Calculated properties

## ReB2-type OsB₂
r2SCAN, intrinsic part, bands filled at 300 K results
r2SCAN spin Hall conductivity with spin polarization parallel to the spin current: 159 ħ/e S/cm
intrinsic spin Hall conductivity calculated with r²SCAN: -195 ħ/e S/cm

## Ba5 Bi3 O11 (space group #38)
r2SCAN, intrinsic part, bands filled at 300 K results
remark: without its moments
r2SCAN spin Hall conductivity with spin polarization parallel to the spin current: 70 ħ/e S/cm
intrinsic spin Hall conductivity calculated with r²SCAN: 54 ħ/e S/cm